Computed values

Crystal & Space group & Theory & Remark & Result \\
\hline
CoTaTe$_2$ & P2$_1$/c & r2SCAN meta-GGA & With all its spins parallel, the crystal lies 21 meV per spin above this order in r2SCAN+rVV10, which is far less than in the model. So its spins don't follow the model, and none of these values can be relied on & mean-field transition temperature T$_{MF}$ 310 K; magnon band width 311 meV; fastest spin-wave speed 130 km/s \\
YScIn$_2$ & Pmmm & r2SCAN meta-GGA & - & mean-field transition temperature T$_{MF}$ 283 K; Curie–Weiss θ 200 K; magnon band width 720 meV \\
Mn$_2$HfF$_8$ & C2/m & r2SCAN+U & - & mean-field transition temperature T$_{MF}$ 22 K; Curie–Weiss θ -9.3 K; magnon band width 2.8 meV; fastest spin-wave speed 0.92 km/s \\
Ba3NiRu2O9 & P-3m1 & r2SCAN meta-GGA & - & mean-field transition temperature T$_{MF}$ 477 K \\